Calculated properties

- Sc₅Ni₂Pt (#140): r2SCAN meta-GGA width of the hyperbolic frequency range 0.00 eV, average interband dielectric loss factor ε″ over the 800–2500 nm band 40
- ordered Ga₀.₄Al₀.₆P₀.₈As₀.₂ (#44), under 8 GPa: PET-OMAD-S (machine-learned potential) (remark: without LO-TO splitting) maximum zone-center phonon frequency (no LO-TO splitting) 495 cm^-1
- monoclinic cerium tantalate: HSE06 hybrid DFT magnitude of the largest Ce magnetic moment within atomic spheres 0.94 μB
- LaTa₂Fe₃ (#123), antiferromagnetic order between adjacent (100) planes: r2SCAN meta-GGA (remark: doubtful: it includes the strain energy of another functional's geometry) energy relative to the ferromagnetically initialized state -25.49 meV per Fe atom
- LiMgVO₄ (#63), conduction electrons: HSE06 with spin–orbit coupling max. power factor/τ (T = 300 K) 9.7 ×10¹⁰ W/(m K² s), max. power factor/τ (T = 600 K) 19 ×10¹⁰ W/(m K² s), max. power factor/τ (T = 900 K) 20 ×10¹⁰ W/(m K² s)
- Zr3Cu4Ge4 (Immm): r2SCAN meta-GGA ε_2 at 3 eV excluding the intraband (Drude) term 18, ε_2 at 5 eV excluding the intraband (Drude) term 12
- Hf₂RhNi (#123): DFT (PBEsol) lowest Γ-point phonon frequency excluding acoustic modes (imaginary reported as negative) 79.69 cm^-1
- Rb2AgAs3Se6 (P21/c), Ag vacancy: r²SCAN+rVV10 with HSE06 band edges (remark: further charges may be stable) E(0/−1) - E_VBM 0.58 eV, E_CBM - E(0/−1) 1.56 eV
- Sc₂SiSe (#63), spin-orbit: if heavy: r2SCAN meta-GGA smallest principal value of the phonon-limited resistivity tensor at 300 K 21.30 uOhm cm, resistivity anisotropy ρ_max/ρ_min 3.32, phonon-limited resistivity at 77 K from the Ziman formula (r2SCAN, including any spin-orbit correction) 3.68 uOhm cm, (1/ρ)(dρ/dT) of the phonon-limited resistivity at 300 K in r2SCAN with any SOC correction 0.387 % per K, r2SCAN Drude scattering time τ of electrons at 300 K, including any SOC correction 16.3 fs, r2SCAN plasma energy including any spin-orbit correction 3.00 eV
- BiMgGaS₄ (#126): r²SCAN+rVV10 ΔE_f -0.85 eV/atom
- NiCuSi (#194): r2SCAN meta-GGA ε_2 at 0.5 eV excluding the intraband (Drude) term 10, ε_2 at 0.75 eV excluding the intraband (Drude) term 10, ε_2 at 1 eV excluding the intraband (Drude) term 14, ε_2 at 1.25 eV excluding the intraband (Drude) term 14, ε_2 at 1.5 eV excluding the intraband (Drude) term 14, ε_2 at 2 eV excluding the intraband (Drude) term 15
- MoPt₂ (#71), (110)-oriented surface, MoPt₂ termination above MoPt₂: r2SCAN meta-GGA surface energy γ 2.14 J/m2